First-principles data

| Compound | Space group | Theory | Result |
|---|---|---|---|
| CdGeAs<sub>4</sub>P<sub>2</sub> | P-6m2, #187 | PBE+D3(BJ) | unit cell volume (8 atoms) 149.7 Å³ |
| PbHfO<sub>3</sub> | R3c, #161 | WC | unit cell volume (hexagonal axes, 30 atoms) 417.2 Å³ |